1. cubic CaPt4Bi12 (Im-3, no. 204): r²SCAN+rVV10 bare conduction-electron plasma energy E_p 3.57 eV, lowest plasmon energy 13.18 eV, −ε′/ε″ (633 nm) 0.29, solar absorptivity of the opaque material 36 %, VLT (10 nm film) 20 %, mean imaginary part of the interband dielectric function from 800 to 2500 nm 47
2. LaPtSb (P63mc): r²SCAN+rVV10 mean Bader charge on lanthanum atoms 1.65 e, mean Bader charge on platinum atoms -1.27 e, mean Bader charge on antimony atoms -0.38 e
3. (10-11) trigonal Zr6N surface (P-31m, no. 162), outermost layer Zr, subsurface Zr, Zr and N: r²SCAN Zr surface-atom displacement along the outward normal, referenced to the slab center -0.30 Å
4. a-Y0.9Hf0.05Ta0.05O1.575: r²SCAN with HSE06's shift (remark: a learned potential made the glass) calculated band gap energy by the Tauc method 5.226 eV, real part of the refractive index at 633 nm 2.001
5. (102) tetragonal Mg2HgCdS4 surface (I-42m, no. 121), outermost layer Mg2HgCdS4, subsurface Mg2HgCdS4, from the bulk band edges: HSE surface electron affinity (EA) 4.19 eV
6. cubic Cd4Te3Se (P-43m, no. 215), holes: r²SCAN + SOC (remark: The undoped crystal's own electrons and holes change the coefficient by 10 μV/K or more up to 10¹⁸ per cm³ at 900 K, and the second set's often at heavier doping and lower temperature too. Those values hang on the gap, and on giving electrons and holes the same relaxation time. r2SCAN usually makes a gap too narrow. HSE06 gives these bands a gap of 1.17 eV) maximum PF/τ at 300 K 5.9 ×10¹⁰ W/(m K² s), maximum PF/τ at 600 K 17 ×10¹⁰ W/(m K² s), maximum PF/τ at 900 K 33 ×10¹⁰ W/(m K² s)
7. Mg2ZnP2 (P3m1), Li on Mg's site, site 1a at 0 0 0: r²SCAN with HSE06 band edges (0/−1) thermodynamic transition level above the valence band edge 0.01 eV, (0/−1) thermodynamic transition level below the conduction band edge 1.64 eV
8. 75R-silicon carbide: HSE calculated energy gap 2.87 eV; vs experimental value: SiC (hexagonal, P63mc): band gap 2.86 eV (single crystal, 300 K, indirect, optical absorption)
9. rhombohedral Sr3YPt8 (R3m, no. 160): r²SCAN optical absorption per unit volume of a small spherical particle in water between 400 and 700 nm 19 μm²/μm³, optical absorption per unit volume of a small spherical particle in water between 700 and 1350 nm 5.0 μm²/μm³
10. P4/nmm ZrSiS(001) on Fm-3m Cu(100): r²SCAN+rVV10 interface separation energy 1.51 J/m2, closest atomic contact across the interface 2.36 Å, ΔΦ (film relative to the substrate) 0.166 eV
11. NaMg4V3O12 (I-42d): r²SCAN elastic stiffness constant C11 210 GPa, elastic stiffness constant C12 93.9 GPa, elastic stiffness constant C13 80.8 GPa, elastic stiffness constant C33 149 GPa, elastic stiffness constant C44 61.5 GPa, elastic stiffness constant C66 65.2 GPa
12. triclinic Rb2CdCr2O8·2H2O (P-1, no. 2): r²SCAN ratio of bulk modulus to shear modulus 2.62, longitudinal wave velocity 3.78 km s⁻¹, transverse elastic wave velocity v_t 1.90 km s⁻¹, average sound velocity 2.13 km s⁻¹, Debye temp. 265 K, minimal lattice thermal conductivity (k_min) 0.73 W m-1 K-1